Calculated properties

- monoclinic Cd₂Cl₃ [C2/m]: r2SCAN+rVV10 net magnetic moment per f.u. 0.00 Bohr magnetons
- Sc2NbVIr4Sb4 [I-4]: r²SCAN magnetic moment 0.00 μB/formula unit
- marcasite-type ruthenium diantimonide: r²SCAN total magnetic moment per formula unit 0.00 μB
- cubic SnHfMn₂ [Fm3̄m]: r²SCAN total magnetic moment per formula unit 5.9 μB
- trigonal NiNaIO₆ [P312]: r2SCAN+U net moment 0.00 μB/formula unit
- monoclinic TiZrTe₆ [Pm]: r2SCAN+rVV10 magnetic moment 0.00 μB per formula unit
- vacancy-ordered double perovskite potassium hexabromoosmate(IV): HSE06 magnetic moment 2.00 μB per formula unit
- cubic SnCa₃ [Pm3̄m]: r²SCAN net magnetic moment 0.00 μB per formula unit